- Ho(SeO3)F (space group P2_1/c), temperature: 600 K: r²SCAN cubic anharmonic force as a percentage of the harmonic force at classical thermal displacements 21, 4ph percentage of the scattering rate of heat-carrying modes 12, off-diagonal contribution to lattice thermal conductivity in percent 25
- PtSnSe4 (space group P2/m), temperature: 600 K: r²SCAN+rVV10 cubic anharmonic force as a percentage of the harmonic force at classical thermal displacements 21, 4ph percentage of the scattering rate of heat-carrying modes 8, off-diagonal contribution to lattice thermal conductivity in percent 1
- La2Mo3O12 (space group C2/c), temperature: 600 K: r²SCAN cubic anharmonic force as a percentage of the harmonic force at classical thermal displacements 20, 4ph percentage of the scattering rate of heat-carrying modes 22, off-diagonal contribution to lattice thermal conductivity in percent 56
- Nd3CuGeS7 (space group P6_3), temperature: 600 K: r²SCAN cubic anharmonic force as a percentage of the harmonic force at classical thermal displacements 24, 4ph percentage of the scattering rate of heat-carrying modes 9, off-diagonal contribution to lattice thermal conductivity in percent 16